Formula & Space group & Theory & Result \\
\hline
rhombohedral Mg$_{16}$VAl$_{12}$ & R3m & r2SCAN meta-GGA & states at the Fermi level per eV per atom of its element (V 3d) 1.00; states at the Fermi level per eV per atom of its element (Al 3p) 0.28 \\
hexagonal ZrBe$_5$ & P6/mmm & r2SCAN meta-GGA & states at the Fermi level per eV per atom of its element (Zr 4d) 0.94 \\
LaYPdAg & Amm2 & r2SCAN meta-GGA & states at the Fermi level per eV per atom of its element (La 5d) 1.00; states at the Fermi level per eV per atom of its element (La 4f) 0.10; states at the Fermi level per eV per atom of its element (Y 4d) 0.83; states at the Fermi level per eV per atom of its element (Pd 4d) 0.11; states at the Fermi level per eV per atom of its element (Ag 4d) 0.044 \\
ThTiSi3 & P63/mmc & r2SCAN meta-GGA & states at the Fermi level per eV per atom of its element (Th 6d) 0.31; states at the Fermi level per eV per atom of its element (Th 5f) 0.39; states at the Fermi level per eV per atom of its element (Ti 3d) 1.16; states at the Fermi level per eV per atom of its element (Si 3p) 0.18 \\